Calculated properties

At the r²SCAN level, wolframite-type GaTaO4 (P2/c) shows a strongest infrared line of 591 cm-1, a strongest infrared line's intensity of 1276 km/mol, a total infrared intensity of 6797 km/mol and a highest polar longitudinal frequency of 820 cm-1. At the r²SCAN level, Na₂Si₂S₅ (Cmcm, No. 63) shows a strongest infrared line of 519 cm-1, a strongest infrared line's intensity of 421 km/mol, a total infrared intensity of 2506 km/mol and a highest polar longitudinal frequency of 619 cm-1. According to r2SCAN+rVV10 and r2SCAN, SrZnSnSe₄ (Ama2, No. 40) has a strongest infrared line of 235 cm-1, a strongest infrared line's intensity of 226 km/mol, a total infrared intensity of 1212 km/mol and a highest polar longitudinal frequency of 274 cm-1. At the r²SCAN level, La3AgSiS7 (P63) shows a strongest infrared line of 489 cm-1, a strongest infrared line's intensity of 1049 km/mol, a total infrared intensity of 5616 km/mol and a highest polar longitudinal frequency of 560 cm-1. According to r2SCAN+rVV10 and r2SCAN, InSiTe₃ (P3̄1m, No. 162) has a strongest infrared line of 356 cm-1, a strongest infrared line's intensity of 422 km/mol, a total infrared intensity of 965 km/mol and a highest polar longitudinal frequency of 364 cm-1. Measurements on CdS (wurtzite, P63mc) find a zone-centre LO phonon of 305 cm⁻¹ (A1, approximate). At the r2SCAN+rVV10 and r2SCAN level, CdS (cadmium sulfide) (P6₃mc, No. 186) shows a strongest infrared line of 235 cm-1, a strongest infrared line's intensity of 365 km/mol, a total infrared intensity of 552 km/mol and a highest polar longitudinal frequency of 300 cm-1. According to r²SCAN, Dy2S3 (Pnma) has a strongest infrared line of 205 cm-1, a strongest infrared line's intensity of 598 km/mol, a total infrared intensity of 2451 km/mol and a highest polar longitudinal frequency of 345 cm-1. At the r2SCAN+U and HSE06 level, orthorhombic perovskite potassium manganese fluoride (Pnma, No. 62) shows a strongest infrared line of 398 cm-1, a strongest infrared line's intensity of 185 km/mol, a total infrared intensity of 1098 km/mol and a highest polar longitudinal frequency of 491 cm-1. According to r2SCAN+U and HSE06, Sr₃MnTi₂O₉ (P3̄m1, No. 164) has a strongest infrared line of 214 cm-1, a strongest infrared line's intensity of 10201 km/mol, a total infrared intensity of 29401 km/mol and a highest polar longitudinal frequency of 836 cm-1. At the r²SCAN level, BaCu₂P₂S₆ (P1̄, No. 2) shows a strongest infrared line of 549 cm-1, a strongest infrared line's intensity of 1278 km/mol, a total infrared intensity of 3149 km/mol and a highest polar longitudinal frequency of 589 cm-1. At the r2SCAN+rVV10 and r2SCAN level, LaAlTe₂ (Pm, No. 6) shows a strongest infrared line of 174 cm-1, a strongest infrared line's intensity of 297 km/mol, a total infrared intensity of 1096 km/mol and a highest polar longitudinal frequency of 292 cm-1. According to r2SCAN+rVV10 and r2SCAN, LaSeCl (Pnma, No. 62) has a strongest infrared line of 128 cm-1, a strongest infrared line's intensity of 242 km/mol, a total infrared intensity of 872 km/mol and a highest polar longitudinal frequency of 261 cm-1. According to r²SCAN, Zr2TiSnO8 (P2) has a strongest infrared line of 440 cm-1, a strongest infrared line's intensity of 2210 km/mol, a total infrared intensity of 16706 km/mol and a highest polar longitudinal frequency of 788 cm-1. According to r2SCAN+rVV10 and r2SCAN, Cs2MgCl4 (Pnma) has a strongest infrared line of 384 cm-1, a strongest infrared line's intensity of 194 km/mol, a total infrared intensity of 862 km/mol and a highest polar longitudinal frequency of 409 cm-1. At the r²SCAN level, monoclinic silicon pyrophosphate (P2₁/c, No. 14) shows a strongest infrared line of 1022 cm-1, a strongest infrared line's intensity of 1273 km/mol, a total infrared intensity of 9576 km/mol and a highest polar longitudinal frequency of 1318 cm-1. In experiments on SrSe (Fm-3m), the zone-centre LO phonon is 201 cm⁻¹. According to r2SCAN+rVV10 and r2SCAN, rocksalt strontium selenide (Fm3̄m, No. 225) has a strongest infrared line of 140 cm-1, a strongest infrared line's intensity of 387 km/mol, a total infrared intensity of 387 km/mol and a highest polar longitudinal frequency of 206 cm-1. At the r2SCAN and HSE06 level, BaAgF4 (I4/mcm) shows a strongest infrared line of 394 cm-1, a strongest infrared line's intensity of 386 km/mol, a total infrared intensity of 1289 km/mol and a highest polar longitudinal frequency of 483 cm-1. According to r2SCAN+U and HSE06, Ca₂Co₂B₂P₄O₁₆(OH)₂·4H₂O (P1̄, No. 2) has a strongest infrared line of 3520 cm-1, a strongest infrared line's intensity of 3968 km/mol, a total infrared intensity of 35508 km/mol and a highest polar longitudinal frequency of 3728 cm-1. At the r2SCAN+rVV10 and r2SCAN level, AgInGeTe₄ (I4̄, No. 82) shows a strongest infrared line of 170 cm-1, a strongest infrared line's intensity of 208 km/mol, a total infrared intensity of 743 km/mol and a highest polar longitudinal frequency of 234 cm-1. According to r2SCAN+rVV10 and r2SCAN, Ag₂CdSiTe₃Se (Cm, No. 8) has a strongest infrared line of 380 cm-1, a strongest infrared line's intensity of 323 km/mol, a total infrared intensity of 1299 km/mol and a highest polar longitudinal frequency of 390 cm-1. At the r2SCAN+rVV10 and r2SCAN level, ScSbSe₃ (P2₁/m, No. 11) shows a strongest infrared line of 189 cm-1, a strongest infrared line's intensity of 594 km/mol, a total infrared intensity of 1955 km/mol and a highest polar longitudinal frequency of 285 cm-1. At the r2SCAN+U and HSE06 level, Mg₄FeO₅ (P1̄, No. 2) shows a strongest infrared line of 373 cm-1, a strongest infrared line's intensity of 1324 km/mol, a total infrared intensity of 6094 km/mol and a highest polar longitudinal frequency of 708 cm-1. According to r²SCAN, CaMg₂F₆ (C2/m, No. 12) has a strongest infrared line of 449 cm-1, a strongest infrared line's intensity of 489 km/mol, a total infrared intensity of 2359 km/mol and a highest polar longitudinal frequency of 623 cm-1. At the r²SCAN level, SnGe4O9 (C2) shows a strongest infrared line of 777 cm-1, a strongest infrared line's intensity of 1394 km/mol, a total infrared intensity of 10338 km/mol and a highest polar longitudinal frequency of 988 cm-1.